DFT results

InCa2Si (P21/m) / r²SCAN / elastic constant C11: 83.3 GPa / elastic constant C12: 23.8 GPa / elastic constant C13: 25.1 GPa / elastic constant C22: 101 GPa / elastic constant C23: 24.3 GPa / elastic constant C33: 70.7 GPa
AgPd2Sb (Fm-3m) / r²SCAN / elastic constant C11: 141 GPa / elastic constant C12: 123 GPa / elastic constant C44: 47.3 GPa